Calculated properties

Formula	Symmetry	Method	Sommerfeld coefficient γ in r2SCAN [mJ/(mol K²)]
CaF2-type PtGa₂	-	r2SCAN with the coupling to phonons	4.24
Ho4Sb3	I-43d	r2SCAN with the coupling to phonons	24.78
Cu₂GeSb	P6̄m2	r2SCAN with the coupling to phonons	5.12
thorium technetium silicide ThTc₂Si₂	I4/mmm	r2SCAN with the coupling to phonons	19.15